Formula; Symmetry; Theory; Result
orthorhombic H₂LiO₈P₂V; #18; r2SCAN+U+rVV10; cell volume V (28 atoms) 275.2 Å³
AgAl; Amm2; SevenNet-l3i5 (machine-learned potential); "unit cell volume 218.9 Å³; number of formula units Z 6"
cubic InOSr₃; #221; rev-vdW-DF2; unit cell volume (Z = 1) 140.1 Å³
monoclinic Cu₂InO₄Sc; #12; MACE-MPA-0+D3(BJ) (machine-learned potential); "cell volume (Z = 2) 214.6 Å³; volume per atom 13.41 Å³"
monoclinic Cu₂SSiTe₂; #8; DFT-PBEsol; "cell volume V 267.3 Å³; number of atoms in the cell 12"
orthorhombic Au₂GeY; #63; DFT (r2SCAN); "volume of the conventional unit cell 317.4 Å³; number of formula units Z 4; volume per atom 19.84 Å³"
orthorhombic Ba₂Pt₃; #64; r2SCAN+rVV10; unit cell volume (20 atoms) 495.2 Å³
hexagonal KNbO₂; #194; r2SCAN+rVV10; "unit cell volume 100.0 Å³; number of atoms in the cell 8"
orthorhombic Al₈Cl₈O₇; #35; rev-vdW-DF2; unit cell volume (46 atoms) 715.3 Å³
AcAg2BSe3S; P1; DFT-PBEsol; volume of the unit cell (8 atoms) 171.0 Å³
tetragonal BeRuSi; #107; DFT (r2SCAN); "volume of the conventional unit cell 66.82 Å³; number of atoms in the cell 6"
tetragonal AsFePd; #129; DFT-PBEsol; "cell volume V 81.60 Å³; number of atoms in the cell 6; volume per atom 13.60 Å³"